Compound  Space group  Theory  Maximum local magnetic moment [μ_B]  Magnetization [T]  Unsigned degree of spin polarisation at EF [%]  Energy gain of the FM state over the most stable alternative spin configuration [meV per magnetic atom]
Pd2BaO4  #88  r2SCAN  0.44  0.23  91  8